r²SCAN+U+rVV10 predicts that Cl6 Na1 Np1 V1 (P-31c) has a d_NN(V–Cl) of 2.50 Å, a d_NN(Np–Cl) of 2.74 Å and a d_NN(Na–Cl) of 2.79 Å.
DFT-r2SCAN predicts that F6 K3 Rh1 (C2/m) has a d_NN(Rh–F) of 1.98 Å and a d_NN(K–F) of 2.52 Å.